DFT results

We ran r²SCAN on K$_{2}$Fe$_{2}$O$_{3}$Se in C2, monoclinic and found that its volume is 19.5 Å³ per atom.
We ran rev-vdW-DF2 on LiGa$_{2}$Sn in Fm$\bar{3}$m, cubic and found that its volume is 21.7 Å³ per atom.